Calculated properties

| Crystal | Space group | Functional | Result |
|---|---|---|---|
| B3P2Sb | Imm2, no. 44 | r²SCAN | volume of the unit cell 162.3 Å³; number of atoms in the cell 12 |
| GaInPt5 | P4/mmm, no. 123 | TM | volume of the unit cell (7 atoms) 113.2 Å³ |
| HfNiPdIn | F-43m | r²SCAN | volume of the unit cell 262.7 Å³; number of atoms in the cell 16 |
| In4N2PSb | P3m1, no. 156 | HSEsol | volume of the unit cell 170.1 Å³; number of formula units Z 1; volume per atom 21.26 Å³ |
| MgLi2O2 | Pmma, no. 51 | HSE | volume of the unit cell (Z = 2) 100.6 Å³; volume per atom 10.06 Å³ |
| BiSb2S5 | C2/m, no. 12 | r2SCAN+rVV10 | volume of the unit cell 815.0 Å³; number of formula units Z 4 |
| Ti6MoNi | I4/mmm | GGA-PBEsol | volume of the unit cell (16 atoms) 244.9 Å³ |
| HfZr5N6 | P-6m2 | r²SCAN | volume of the unit cell 143.7 Å³; number of formula units Z 1; volume per atom 11.98 Å³ |
| Sr4AsSbBr2 | P2/m, no. 10 | GGA-PBEsol | volume of the unit cell (Z = 1) 269.5 Å³ |
| TiZrGe2 | Pmma, no. 51 | GGA-PBE | volume of the unit cell 142.5 Å³; number of formula units Z 2 |
| Mg3Cd2BeZn2S8 | Cmm2 | PET-OMat-S (machine-learned potential) | volume of the unit cell 697.1 Å³; number of formula units Z 2 |
| Fe4V3NbTa4 | P2/m, no. 10 | GGA-PBEsol | volume of the unit cell (12 atoms) 166.3 Å³; volume per atom 13.86 Å³ |
| LaW2SiGeC | P4mm | vdW-DF2 | volume of the unit cell 107.8 Å³; number of atoms in the cell 6 |
| sulvanite-type TaCu3Te4 | - | PET-OMAD-S (machine-learned potential) | volume of the unit cell 202.0 Å³; number of formula units Z 1 |
| Si6C | R3m | Tersoff (force field) | volume of the unit cell (hexagonal axes) 709.0 Å³; number of atoms in the cell 42 |
| CuNb | P4/mmm, no. 123 | GGA-PBE | volume of the unit cell 30.13 Å³; number of atoms in the cell 2; volume per atom 15.07 Å³ |